First-principles data

hexagonal Ti6ZnSe2 (titanium zinc selenide) in P-62m by r²SCAN → reflectance (λ = 450 nm) 50 %, reflectance (λ = 550 nm) 54 %, reflectance (λ = 633 nm) 60 %, reflectance (λ = 650 nm) 61 %
tetragonal LiLa2CuO2Te2 in P-4m2 by r²SCAN → n-type DOS effective mass 2.0 m0, effective conduction band density of states (300 K) 7e+19 per cm³, energy separation to the next conduction band 0.00 eV, m_h* 0.65 m0, m*_DOS,h 2.1 m0, effective density of states in the valence band at 300 K 7.4e+19 per cm³
tetragonal Au-Zn-Ga compound Au4Zn3Ga in I4/mmm by r²SCAN → mean atomic volume 16 Å³/atom
Sc4PdCo3 in R-3m by SG4 → mean atomic volume 15 Å³/atom
non-crystalline Sb0.57S0.43 by r²SCAN (remark: a learned potential made the glass) → total dielectric constant (electronic + ionic) 26.424
(100) orthorhombic Rb2MgHF3 surface in Immm, 6.1 Å thick film by r²SCAN → surface energy per unit area 0.4 J m-2
orthorhombic BaSi (barium silicide) in Cmcm, (110) surface plane, terminated by Ba over Si by r²SCAN → work function 1.8 eV
CrMn2Pt in P4/mmm by r²SCAN → interband contribution to ε_2 at 3 eV 14, interband contribution to ε_2 at 5 eV 8.4
R-3m Ti5Al2C3(0001) on Pna21 MgSiN2(010) by r²SCAN+rVV10 → shortest interatomic distance across the interface 2.05 Å, interface dipole 1.63 eV
monoclinic C8H19AlCl2N2 in P2_1 by r²SCAN+rVV10 → hull distance 115 meV per atom, cohesive energy 4.15 eV/atom, D_calc 1.34 g cm⁻³
trigonal BaMgO2 (barium magnesium oxide) in P3_121 by strained cells' stresses (r²SCAN) → longitudinal elastic stiffness given to AMSET 143 GPa
cubic LiNi2O4 (lithium nickel oxide) in P4_332 by r²SCAN+U → mean atomic volume 9 Å³/atom
tetragonal Ce2ThCmO8 in P4/mmm by r²SCAN → heat of formation -3.7 eV/atom
amorphous Mo60B40 by r²SCAN (remark: a learned potential made the glass) → specific electrical resistance at 300 K (Kubo-Greenwood) 146 micro-ohm cm
GeSe monolayer supported on Au(111) by r²SCAN+rVV10 → unrelaxed work of adhesion 0.933 J m-2, out-of-plane spacing between the 2D layer and the electrode 2.74 Å, contact work function 5.27 eV, sheet-induced vacuum level shift -0.626 eV
C18H16Ge in C2/c by r²SCAN+rVV10 → hull distance 250 meV per atom, cohesive energy 5.05 eV/atom, D_calc 1.41 g cm⁻³
triclinic KAg2GeF8 in P-1 by r²SCAN → number of electrons in occupied 4p states per Ge atom 0.7, VBM-referenced center of mass of the occupied Ge 4p partial DOS -5.96 eV, number of electrons in occupied 2p states per F atom 5.6, VBM-referenced center of mass of the occupied F 2p partial DOS -3.68 eV
orthorhombic LiZnCl3 (lithium zinc chloride) in Cmc2_1, free-standing 2D crystal, thickness 1 layer by rVV10 → cleaving energy 0.2 J m-2
V5Fe4P4 in I4/m by r²SCAN → μ_0M_s 0.87 T, degree of spin polarisation at the Fermi energy -50 %
hexagonal Sr3CrN3 (strontium chromium nitride) in P6_3/m by HSE06 + spin-orbit coupling → intrinsic σ/τ at 300 K 44 ×10¹⁸ per Ω m s, intrinsic σ/τ at 600 K 44 ×10¹⁸ per Ω m s, intrinsic σ/τ at 900 K 45 ×10¹⁸ per Ω m s
trigonal Ag3Mg2SbO6 in P3_112 by r²SCAN → sum of the elastic compliance constants s11 and s12 at 0 K 4.38 1/TPa, elastic compliance S13 at 0 K -0.67 1/TPa, elastic compliance S33 at 0 K 2.80 1/TPa
MoP in P-6m2, +3% biaxial strain in the (11-20) plane, other dimensions held by r²SCAN → near-Fermi-level density of states (DOS, window half-width ≈ 0.2 eV) 0.405 states/eV per atom, average Fermi velocity 5.987 10⁵ m/s, energy relative to the unstrained structure 44.32 meV per atom, average of the two in-plane principal stresses (tension taken as positive) 15.32 GPa
monoclinic TiMoSn2S8 (titanium molybdenum tin sulfide) in P2/m by r²SCAN+D3(BJ) → near-Fermi-level density of states (DOS, window half-width ≈ 0.4 eV) 0.367 states/eV per atom
monoclinic AgZnGaTe3 (silver zinc gallium telluride) in Cm by r²SCAN+rVV10 and r²SCAN (remark: signs depend on the cell's orientation) → piezoelectric tensor component e11 0.00 C m⁻², piezoelectric tensor component e12 -0.04 C m⁻², piezoelectric tensor component e13 0.01 C m⁻², piezoelectric tensor component e15 0.02 C m⁻², piezoelectric tensor component e24 0.07 C m⁻², piezoelectric tensor component e26 -0.07 C m⁻²